Computed values

Compound  Space group  Case  Method  Paramagnetic bandgap Eg calculated with DMFT [eV]  Largest long-lived local moment along one axis in paramagnetic DMFT [Bohr magnetons]  Maximum root-mean-square z component of the instantaneous local moment in DMFT [Bohr magnetons]
PbNiO₄B  Pnma  double counting: following, bands: pbesol, kelvin: 600  PBEsol+DMFT at 600 K, paramagnetic  0.4  1.00  1.36